Simulation summary

formula & symmetry & theory & computed band-gap energy [eV] \\
\hline
Ca$_{4}$PdO$_{6}$ & No. 167 & mBJ & 2.99 \\